Computed values

According to r2SCAN meta-GGA, aluminum nitride (AlN) has a unit cell volume of 41.52 Å³ and a number of atoms in the cell of 4. According to PET-OMat-S (machine-learned potential), HgMgSeTe in Pmm2, no. 25 has a unit cell volume of 128.4 Å³ and a number of formula units Z of 1. According to r2SCAN meta-GGA, samarium scandate (SmScO₃) in Pnma, no. 62 has a unit cell volume (Z = 4) of 253.8 Å³ and a volume per atom of 12.69 Å³. At the DFT (PBE) level, bismuth niobate (BiNbO₄) in P2/c, no. 13 shows a unit cell volume of 163.4 Å³ and a number of atoms in the cell of 12. At the rev-vdW-DF2 level, Bi2AsSe2 in C2/m shows a unit cell volume (20 atoms) of 555.8 Å³ and a volume per atom of 27.79 Å³. At the r2SCAN meta-GGA level, Ga₂BaB₂O₇ in Cmcm, no. 63 shows a unit cell volume of 593.8 Å³, a number of formula units Z of 4 and a volume per atom of 12.37 Å³. At the PET-MAD-S 1.6 (machine-learned potential) level, Ag₂SiSeTe₂ in Cmc2₁, no. 36 shows a unit cell volume of 678.9 Å³ and a number of formula units Z of 4. According to rVV10, ZrTiTe4 in P2/m has a unit cell volume of 178.0 Å³ and a number of formula units Z of 1. According to optB88-vdW, Ga2TeSe in R3m has a unit cell volume (hexagonal axes) of 339.9 Å³ and a number of formula units Z of 3. At the HSE06 hybrid DFT level, HgAg₂GeS₂Se₂ in Fmm2, no. 42 shows a unit cell volume (32 atoms) of 800.9 Å³. At the WC level, Ti in P6/mmm shows a unit cell volume (3 atoms) of 49.51 Å³ and a volume per atom of 16.50 Å³. At the SevenNet-l3i5 (machine-learned potential) level, Al₃GaIn₂P₃As₃ in Cm, no. 8 shows a unit cell volume (24 atoms) of 576.7 Å³. At the rigid-ion Morse (force field) level, scandium oxyorthosilicate (Sc₂SiO₅) in Pnma, no. 62 shows a unit cell volume (32 atoms) of 407.4 Å³. According to r2SCAN meta-GGA, FeCo3 in Fm-3m has a unit cell volume (Z = 4) of 178.9 Å³ and a volume per atom of 11.18 Å³. According to DFT (PBEsol), HZO (HfZrO₄) in P4̄m2, no. 115 has a unit cell volume (6 atoms) of 65.66 Å³. At the r2SCAN meta-GGA level, Cr₂Nb₂C₃ in C2/m, no. 12 shows a unit cell volume (14 atoms) of 152.7 Å³ and a volume per atom of 10.91 Å³. According to HISS, SnAlLa in P6̄m2, no. 187 has a unit cell volume (3 atoms) of 79.15 Å³. At the MACE-MPA-0+D3(BJ) (machine-learned potential) level, ZnSnO2 in P4mm shows a unit cell volume of 66.01 Å³ and a number of atoms in the cell of 4. According to r2SCAN+D3(BJ), As₂S₃O₂ in C2/c, no. 15 has a unit cell volume (28 atoms) of 543.0 Å³. At the DFT-LDA level, MnCd₂I₅Cl in Cm, no. 8 shows a unit cell volume of 539.0 Å³ and a number of atoms in the cell of 18. At the HSE06 hybrid DFT level, ZrSnI₆ in R3̄, no. 148 shows a unit cell volume (hexagonal axes) of 1000 Å³ and a number of atoms in the cell of 24. At the PET-MAD-S 1.6+D3(BJ) (machine-learned potential) level, Ga4SeS3 in Cm shows a unit cell volume of 354.6 Å³ and a number of formula units Z of 2. At the SevenNet-l3i5 (machine-learned potential) level, MnTiO₄ in I4̄m2, no. 119 shows a unit cell volume of 136.3 Å³ and a number of formula units Z of 2. According to r2SCAN+rVV10, AlPt₂Na in Cmcm, no. 63 has a unit cell volume (16 atoms) of 264.5 Å³. According to PET-OMAD-S (machine-learned potential), InAgLa₂Sb₄ in P4̄m2, no. 115 (remark: doubtful: it relaxed to a cell whose proportions differ from the given one's by over 8%) has a unit cell volume of 208.9 Å³, a number of formula units Z of 1 and a volume per atom of 26.11 Å³. According to PET-OMat-S+D3(BJ) (machine-learned potential), K2AgTlF6 in Fm-3m has a unit cell volume of 740.9 Å³ and a number of atoms in the cell of 40. At the r2SCAN meta-GGA level, TcSc₃ in P6₃/mmc, no. 194 shows a unit cell volume (Z = 2) of 159.6 Å³. According to r2SCAN meta-GGA, ZnPtC₃N₃ in C2/m, no. 12 has a unit cell volume of 521.6 Å³ and a number of formula units Z of 4. At the PET-OMat-S (machine-learned potential) level, FeCr₃ in Cmcm, no. 63 shows a unit cell volume of 183.0 Å³, a number of formula units Z of 4 and a volume per atom of 11.44 Å³. According to r2SCAN meta-GGA, HgPb₂Sn₂Se₅ in Cm, no. 8 (remark: doubtful: the cells may differ in a second way, such as a distortion that only some of them made, so their differences needn't come from the stated change) has a unit cell volume (20 atoms) of 557.2 Å³ and a volume per atom of 27.86 Å³. At the r2SCAN meta-GGA level, Mg5MnRh6 in Cmmm shows a unit cell volume of 348.7 Å³ and a number of formula units Z of 2. According to PET-OMAD-S (machine-learned potential), WTaCO in P3m1, no. 156 has a unit cell volume of 49.85 Å³ and a number of atoms in the cell of 4.